Calculated properties

Task: estimate the r2SCANh result for tetragonal lithium gallium ditelluride [I-42d].
Answer: volume of the conventional unit cell 982.4 Å³ and number of atoms in the cell 32

Task: estimate the r2SCAN+rVV10 result for tetragonal Lu2Pd2Sn [P4/mbm].
Answer: volume of the conventional unit cell 206.0 Å³ and number of formula units Z 2

Q: What does r2SCAN+D3(BJ) give for tetragonal SrCaSbI [P4/mmm]?
A: The volume of the conventional unit cell (Z = 1) is 141.7 Å³.

Task: estimate the HSE06 result for orthorhombic KNa4I5 [Immm].
Answer: volume of the conventional unit cell 730.0 Å³, number of formula units Z 2 and volume per atom 36.50 Å³

Task: estimate the r2SCAN+rVV10 result for tetragonal Ca2CrO3I [P4/nmm].
Answer: volume of the conventional unit cell 231.8 Å³ and number of formula units Z 2

Q: What does SevenNet-0 (machine-learned potential) give for rhombohedral Nb2Mn3Co [R-3m]?
A: The volume of the conventional unit cell (hexagonal axes, 18 atoms) is 237.2 Å³ and the volume per atom is 13.18 Å³.

Task: estimate the r2SCAN+rVV10 result for SbF3 [Pm-3m].
Answer: volume of the conventional unit cell 84.36 Å³ and number of formula units Z 1

Task: estimate the HSE06 result for orthorhombic YCuAg [Cmcm].
Answer: volume of the conventional unit cell (Z = 4) 241.8 Å³

Q: What does PBEsol+U give for Cd2Ga2O5 [R3m]?
A: The volume of the conventional unit cell (hexagonal axes) is 337.9 Å³ and the number of atoms in the cell is 27.

Task: estimate the PET-OMat-S (machine-learned potential) result for trigonal CdCuO2 [P3m1].
Answer: volume of the conventional unit cell 168.6 Å³ and number of atoms in the cell 12

Task: estimate the PBE result for monoclinic RbAlS2 [C2/c].
Answer: volume of the conventional unit cell (16 atoms) 478.2 Å³ and volume per atom 29.89 Å³

Task: estimate the r2SCAN+rVV10 result for PbTm2Se4 [Pnma].
Answer: volume of the conventional unit cell (28 atoms) 746.2 Å³ and volume per atom 26.65 Å³

Task: estimate the r2SCAN0 result for C14 ScMn2.
Answer: volume of the conventional unit cell 242.0 Å³ and number of atoms in the cell 12

Task: estimate the HSE06+D3 result for rhombohedral COSe [R3m].
Answer: volume of the conventional unit cell (hexagonal axes) 230.8 Å³, number of formula units Z 3 and volume per atom 25.64 Å³

Task: estimate the r2SCAN result for tetragonal Y2FeCoSi2 [P-4m2].
Answer: volume of the conventional unit cell (Z = 1) 105.9 Å³

Q: What does r2SCAN give for tetragonal Ti3Co2Ag [P4/mmm]?
A: The volume of the conventional unit cell (Z = 1) is 87.77 Å³ and the volume per atom is 14.63 Å³.